First-principles data

r2SCAN gives BaCaMgAl (F-43m) a shear modulus of 16.1 GPa, a Young's modulus E of 40.1 GPa, a Poisson ratio of 0.24, a ρ of 2.87 g/cc, a K of 25.8 GPa and an A^U of 2.1.
HSE06 predicts that LaAgMoWO8 (I-4) has a ρ of 6.367 g/cc, an avg. NN distance rNN of 1.898 Å, a lattice constant a of 5.407 Å, a unit-cell edge length c of 11.68 Å, an average distance between Mo and its 4 nearest neighbours of 1.763 Å and an average distance between W and its 4 nearest neighbours of 1.778 Å.
r2SCAN and r2SCAN+rVV10 gives BaSrAgBi (F-43m) a static relative permittivity of 43.2.
HSE06 gives the V 2p3/2 core level of NbVO5 (Pnma) a core-electron binding energy (CEBE) measured from the VB top of 514.17 eV.
r2SCAN gives VCoGa2 (P4/mmm) a maximum sphere-projected spin moment of 0.78 Bohr magnetons.
r2SCAN predicts that CsYW2O8 (P-3m1) has a minimum optical phonon frequency ω_min at the Γ point (imaginary modes negative) of 37.23 cm^-1, a mean electronic dielectric constant ε∞ of 2.662, an isotropically averaged refractive index n(λ → ∞) of 1.632 and an optical anisotropy Δn (ne − no) of -0.036.
r2SCAN gives La2InFeO6 (R-3) (with the lattice vectors of La2GaFeO6) a net magnetic moment μ of 0.50 Bohr magnetons per atom.
r2SCAN gives Sr2Ag3InGa4 (P-4m2) an E_form of -0.36 eV/atom.